Sc2RuIr in Fm-3m by DFT (PBEsol) => density of states within about 0.2 eV of the Fermi level 0.443 states/eV per atom, mean Fermi velocity 7.508 10⁵ m/s, shear modulus (Hill average) 79.48 GPa, Young's modulus (Hill average) 206.7 GPa, elastic constant C11 294.0 GPa, elastic constant C12 111.9 GPa
W2TiAl in P42/mmc by DFT (PBEsol) => density of states within about 0.2 eV of the Fermi level 1.057 states/eV per atom, shear modulus (Hill average) 91.22 GPa, Young's modulus (Hill average) 239.7 GPa, elastic constant C11 412.6 GPa, elastic constant C12 113.3 GPa, elastic constant C13 134.9 GPa
Cs2NbBr4I2 in I4/mmm by r2SCAN-L (remark: doubtful: a missing or small moment may come from starting with too little spin, or none) => density of states within about 0.2 eV of the Fermi level 1.246 states/eV per atom
TaPtAl in Imma by hybrid DFT (HSE06) => density of states within about 0.2 eV of the Fermi level 0.430 states/eV per atom
MoRu3 in P63/mmc by DFT (r2SCAN) => density of states within about 0.2 eV of the Fermi level 0.915 states/eV per atom
BiTiO3 in R-3c by vdW-DF3-opt2 => density of states within about 0.2 eV of the Fermi level 0.450 states/eV per atom
Pd2SnSe3 in P-3m1, (0001) surface, 10.0 Å film by OFR2 => density of states within about 0.2 eV of the Fermi level 0.629 states/eV per atom
Sr2TiAlO6 in Fm-3m, on the lattice of Sr2ZrAlO6 by hybrid DFT (HSE06) => density of states within about 0.2 eV of the Fermi level 0.376 states/eV per atom
Y2CuPd in Fm-3m by WC => density of states within about 0.2 eV of the Fermi level 0.701 states/eV per atom, mean Fermi velocity 5.185 10⁵ m/s
TiGe in P213 by r2SCAN-L => density of states within about 0.2 eV of the Fermi level 0.961 states/eV per atom
TiPt4 in Imma, (100) surface, 7.9 Å film by hybrid DFT (HSE06) => density of states within about 0.2 eV of the Fermi level 0.494 states/eV per atom
Rh2NiCu4 in I4/mmm by DFT (r2SCAN) => density of states within about 0.2 eV of the Fermi level 0.958 states/eV per atom, spin polarisation near the Fermi level -36.15 %, largest spin moment on one atom 0.693 μB
MoSnO2 in P3m1 by r2SCAN+rVV10 => density of states within about 0.2 eV of the Fermi level 0.427 states/eV per atom, mean Fermi velocity 6.048 10⁵ m/s
TaPdHg2 in P4/mmm by DFT (r2SCAN) => density of states within about 0.2 eV of the Fermi level 1.042 states/eV per atom, mean Fermi velocity 3.324 10⁵ m/s
hexagonal zirconium monoxide (10-11) surface, 7.8 Å slab by hybrid DFT (HSE06) => density of states within about 0.2 eV of the Fermi level 0.199 states/eV per atom
Sr2Cu in Pnnm by DFT (PBEsol) => density of states within about 0.2 eV of the Fermi level 0.665 states/eV per atom, shear modulus (Hill average) 9.63 GPa, Young's modulus (Hill average) 24.91 GPa, Poisson's ratio (Hill average) 0.293, longitudinal speed of sound in a polycrystal 3.080 km/s, transverse speed of sound in a polycrystal 1.667 km/s